First-principles data

r2SCAN + spin-orbit coupling predicts that hole-type charge carriers in triclinic La2Mo2O9 (LAMOX) in P1, triclinic has a 300 K Seebeck coefficient when doped to 1e+18 carriers per cubic centimeter of 683 uV/K, a 300 K Seebeck coefficient when doped to 1e+19 carriers per cubic centimeter of 485 uV/K, a 300 K Seebeck coefficient when doped to 1e+20 carriers per cubic centimeter of 288 uV/K and a 300 K Seebeck coefficient when doped to 1e+21 carriers per cubic centimeter of 91 uV/K.

r2SCAN + spin-orbit coupling gives conduction electrons in rhombohedral cadmium metastannate a 300 K Seebeck coefficient when doped to 1e+18 carriers per cubic centimeter of -293 uV/K, a 300 K Seebeck coefficient when doped to 1e+19 carriers per cubic centimeter of -120 uV/K and a 300 K Seebeck coefficient when doped to 1e+20 carriers per cubic centimeter of -31 uV/K.

HSE06 + spin-orbit coupling predicts that hole-type charge carriers in trigonal Sn2Sb2Te4S in P-3m1, trigonal has a 300 K Seebeck coefficient when doped to 1e+18 carriers per cubic centimeter of 191 uV/K, a 300 K Seebeck coefficient when doped to 1e+19 carriers per cubic centimeter of 106 uV/K and a 300 K Seebeck coefficient when doped to 1e+20 carriers per cubic centimeter of 99 uV/K.

HSE06 + spin-orbit coupling gives conduction electrons in monoclinic Ga2Te5 (digallium pentatelluride) in Cc, monoclinic a 300 K Seebeck coefficient when doped to 1e+18 carriers per cubic centimeter of -550 uV/K, a 300 K Seebeck coefficient when doped to 1e+19 carriers per cubic centimeter of -352 uV/K, a 300 K Seebeck coefficient when doped to 1e+20 carriers per cubic centimeter of -159 uV/K and a 300 K Seebeck coefficient when doped to 1e+21 carriers per cubic centimeter of -15 uV/K.

HSE06 + spin-orbit coupling predicts that conduction electrons in monoclinic Ag2IF·H2O in P21, monoclinic has a 300 K Seebeck coefficient when doped to 1e+18 carriers per cubic centimeter of -333 uV/K, a 300 K Seebeck coefficient when doped to 1e+19 carriers per cubic centimeter of -152 uV/K and a 300 K Seebeck coefficient when doped to 1e+20 carriers per cubic centimeter of -42 uV/K.

HSE06 + spin-orbit coupling gives conduction electrons in orthorhombic MgBa4Si2N6 in Fddd, orthorhombic a 300 K Seebeck coefficient when doped to 1e+18 carriers per cubic centimeter of -540 uV/K, a 300 K Seebeck coefficient when doped to 1e+19 carriers per cubic centimeter of -342 uV/K, a 300 K Seebeck coefficient when doped to 1e+20 carriers per cubic centimeter of -157 uV/K and a 300 K Seebeck coefficient when doped to 1e+21 carriers per cubic centimeter of -36 uV/K.

r2SCAN + spin-orbit coupling gives hole-type charge carriers in tetragonal barium tungstate (remark: The holes are so heavy that they may hop rather than move in bands, which the calculation assumes) a 300 K Seebeck coefficient when doped to 1e+18 carriers per cubic centimeter of 745 uV/K, a 300 K Seebeck coefficient when doped to 1e+19 carriers per cubic centimeter of 547 uV/K, a 300 K Seebeck coefficient when doped to 1e+20 carriers per cubic centimeter of 353 uV/K and a 300 K Seebeck coefficient when doped to 1e+21 carriers per cubic centimeter of 181 uV/K.

r2SCAN + spin-orbit coupling gives electrons in zircon-type ScVO4 in I41/amd a 300 K Seebeck coefficient when doped to 1e+18 carriers per cubic centimeter of -509 uV/K, a 300 K Seebeck coefficient when doped to 1e+19 carriers per cubic centimeter of -313 uV/K, a 300 K Seebeck coefficient when doped to 1e+20 carriers per cubic centimeter of -136 uV/K and a 300 K Seebeck coefficient when doped to 1e+21 carriers per cubic centimeter of -37 uV/K.

HSE06 + spin-orbit coupling predicts that conduction electrons in tetragonal SnAgSeF in P4/nmm, tetragonal has a 300 K Seebeck coefficient when doped to 1e+18 carriers per cubic centimeter of -576 uV/K, a 300 K Seebeck coefficient when doped to 1e+19 carriers per cubic centimeter of -380 uV/K, a 300 K Seebeck coefficient when doped to 1e+20 carriers per cubic centimeter of -197 uV/K and a 300 K Seebeck coefficient when doped to 1e+21 carriers per cubic centimeter of -64 uV/K.

r2SCAN + spin-orbit coupling predicts that conduction electrons in monoclinic calcium silver magnesium fluoride CaAg2MgF6 in P21/c, monoclinic has a 300 K Seebeck coefficient when doped to 1e+18 carriers per cubic centimeter of -409 uV/K, a 300 K Seebeck coefficient when doped to 1e+19 carriers per cubic centimeter of -218 uV/K and a 300 K Seebeck coefficient when doped to 1e+20 carriers per cubic centimeter of -71 uV/K.

HSE06 + spin-orbit coupling gives conduction electrons in hexagonal Ca-Zn-Pb compound CaZnPb in P63mc, hexagonal a 300 K Seebeck coefficient when doped to 1e+18 carriers per cubic centimeter of -23 uV/K, a 300 K Seebeck coefficient when doped to 1e+19 carriers per cubic centimeter of -23 uV/K, a 300 K Seebeck coefficient when doped to 1e+20 carriers per cubic centimeter of -25 uV/K and a 300 K Seebeck coefficient when doped to 1e+21 carriers per cubic centimeter of -24 uV/K.

r2SCAN + spin-orbit coupling gives conduction electrons in monoclinic thallium beryllium fluoride TlBe2F5 in C2/c, monoclinic a 300 K Seebeck coefficient when doped to 1e+18 carriers per cubic centimeter of -471 uV/K, a 300 K Seebeck coefficient when doped to 1e+19 carriers per cubic centimeter of -277 uV/K and a 300 K Seebeck coefficient when doped to 1e+20 carriers per cubic centimeter of -113 uV/K.

HSE06 + spin-orbit coupling predicts that hole-type charge carriers in tetragonal ordered Mg0.4Hg0.2Zn0.4Se in I-4m2, tetragonal has a 300 K Seebeck coefficient when doped to 1e+18 carriers per cubic centimeter of 508 uV/K, a 300 K Seebeck coefficient when doped to 1e+19 carriers per cubic centimeter of 316 uV/K, a 300 K Seebeck coefficient when doped to 1e+20 carriers per cubic centimeter of 159 uV/K and a 300 K Seebeck coefficient when doped to 1e+21 carriers per cubic centimeter of 47 uV/K.

r2SCAN + spin-orbit coupling gives conduction electrons in rhombohedral ordered Cd0.8Zn0.2S in R3m, rhombohedral a 300 K Seebeck coefficient when doped to 1e+18 carriers per cubic centimeter of -265 uV/K, a 300 K Seebeck coefficient when doped to 1e+19 carriers per cubic centimeter of -102 uV/K and a 300 K Seebeck coefficient when doped to 1e+20 carriers per cubic centimeter of -29 uV/K.

r2SCAN + spin-orbit coupling gives conduction electrons in tetragonal Sr8Sb4OF2 in I4/mmm, tetragonal a 300 K Seebeck coefficient when doped to 1e+18 carriers per cubic centimeter of -372 uV/K, a 300 K Seebeck coefficient when doped to 1e+19 carriers per cubic centimeter of -196 uV/K, a 300 K Seebeck coefficient when doped to 1e+20 carriers per cubic centimeter of -88 uV/K and a 300 K Seebeck coefficient when doped to 1e+21 carriers per cubic centimeter of -20 uV/K.

r2SCAN + spin-orbit coupling predicts that conduction electrons in trigonal ytterbium zinc arsenide YbZn2As2 in P-3m1, trigonal (remark: The undoped crystal's own electrons and holes change the coefficient by 10 μV/K or more up to 10²⁰ per cm³ at 300 K, up to 10²¹ at 600 K and up to 10²¹ at 900 K, and the second set's often at heavier doping and lower temperature too. Those values hang on the overlap, and on giving electrons and holes the same relaxation time. r2SCAN can close a real gap. HSE06 gives these bands a gap of 0.55 eV) has a 300 K Seebeck coefficient when doped to 1e+18 carriers per cubic centimeter of -50 uV/K, a 300 K Seebeck coefficient when doped to 1e+19 carriers per cubic centimeter of -50 uV/K, a 300 K Seebeck coefficient when doped to 1e+20 carriers per cubic centimeter of -49 uV/K and a 300 K Seebeck coefficient when doped to 1e+21 carriers per cubic centimeter of -36 uV/K.

HSE06 + spin-orbit coupling predicts that hole-type charge carriers in tetragonal Al2TeS2 in I41md, tetragonal has a 300 K Seebeck coefficient when doped to 1e+18 carriers per cubic centimeter of 708 uV/K, a 300 K Seebeck coefficient when doped to 1e+19 carriers per cubic centimeter of 510 uV/K, a 300 K Seebeck coefficient when doped to 1e+20 carriers per cubic centimeter of 311 uV/K and a 300 K Seebeck coefficient when doped to 1e+21 carriers per cubic centimeter of 113 uV/K.

HSE06 + spin-orbit coupling predicts that hole-type charge carriers in hexagonal strontium tantalum oxide Sr4Ta2O9 in P63/m, hexagonal (remark: The holes are so heavy that they may hop rather than move in bands, which the calculation assumes) has a 300 K Seebeck coefficient when doped to 1e+18 carriers per cubic centimeter of 751 uV/K, a 300 K Seebeck coefficient when doped to 1e+19 carriers per cubic centimeter of 552 uV/K, a 300 K Seebeck coefficient when doped to 1e+20 carriers per cubic centimeter of 354 uV/K and a 300 K Seebeck coefficient when doped to 1e+21 carriers per cubic centimeter of 156 uV/K.

HSE06 + spin-orbit coupling predicts that hole-type charge carriers in orthorhombic V2O5 (vanadium(V) oxide) in Fdd2, orthorhombic (remark: The holes are so heavy that they may hop rather than move in bands, which the calculation assumes) has a 300 K Seebeck coefficient when doped to 1e+18 carriers per cubic centimeter of 800 uV/K, a 300 K Seebeck coefficient when doped to 1e+19 carriers per cubic centimeter of 601 uV/K, a 300 K Seebeck coefficient when doped to 1e+20 carriers per cubic centimeter of 403 uV/K and a 300 K Seebeck coefficient when doped to 1e+21 carriers per cubic centimeter of 208 uV/K.

r2SCAN + spin-orbit coupling predicts that hole-type charge carriers in tetragonal GaAg2BO4 in I-4, tetragonal (remark: The undoped crystal's own electrons and holes change the coefficient by 10 μV/K or more up to 10¹⁸ per cm³ at 600 K and up to 10¹⁹ at 900 K, and the second set's often at heavier doping and lower temperature too. Those values, of which some even have their sign reversed, hang on the gap, and on giving electrons and holes the same relaxation time. r2SCAN usually makes a gap too narrow. HSE06 gives these bands a gap of 2.03 eV) has a 300 K Seebeck coefficient when doped to 1e+18 carriers per cubic centimeter of 792 uV/K, a 300 K Seebeck coefficient when doped to 1e+19 carriers per cubic centimeter of 594 uV/K, a 300 K Seebeck coefficient when doped to 1e+20 carriers per cubic centimeter of 397 uV/K and a 300 K Seebeck coefficient when doped to 1e+21 carriers per cubic centimeter of 208 uV/K.

r2SCAN + spin-orbit coupling predicts that conduction electrons in rhombohedral ordered BaSe0.75S0.25 in R-3m, rhombohedral has a 300 K Seebeck coefficient when doped to 1e+18 carriers per cubic centimeter of -498 uV/K, a 300 K Seebeck coefficient when doped to 1e+19 carriers per cubic centimeter of -302 uV/K and a 300 K Seebeck coefficient when doped to 1e+20 carriers per cubic centimeter of -127 uV/K.

HSE06 + spin-orbit coupling gives conduction electrons in tetragonal silver gallium tin telluride AgGaSnTe4 in I-4, tetragonal a 300 K Seebeck coefficient when doped to 1e+18 carriers per cubic centimeter of -379 uV/K, a 300 K Seebeck coefficient when doped to 1e+19 carriers per cubic centimeter of -191 uV/K, a 300 K Seebeck coefficient when doped to 1e+20 carriers per cubic centimeter of -68 uV/K and a 300 K Seebeck coefficient when doped to 1e+21 carriers per cubic centimeter of -41 uV/K.

r2SCAN + spin-orbit coupling gives holes in KHSeO3 in P-1 a 300 K Seebeck coefficient when doped to 1e+18 carriers per cubic centimeter of 718 uV/K, a 300 K Seebeck coefficient when doped to 1e+19 carriers per cubic centimeter of 520 uV/K, a 300 K Seebeck coefficient when doped to 1e+20 carriers per cubic centimeter of 322 uV/K and a 300 K Seebeck coefficient when doped to 1e+21 carriers per cubic centimeter of 131 uV/K.

r2SCAN + spin-orbit coupling gives conduction electrons in perovskite lanthanum tungsten nitride (remark: The undoped crystal's own electrons and holes change the coefficient by 10 μV/K or more up to 10¹⁸ per cm³ at 900 K, and the second set's often at heavier doping and lower temperature too. Those values hang on the gap, and on giving electrons and holes the same relaxation time. r2SCAN usually makes a gap too narrow. HSE06 gives these bands a gap of 1.91 eV) a 300 K Seebeck coefficient when doped to 1e+18 carriers per cubic centimeter of -638 uV/K, a 300 K Seebeck coefficient when doped to 1e+19 carriers per cubic centimeter of -440 uV/K, a 300 K Seebeck coefficient when doped to 1e+20 carriers per cubic centimeter of -244 uV/K and a 300 K Seebeck coefficient when doped to 1e+21 carriers per cubic centimeter of -78 uV/K.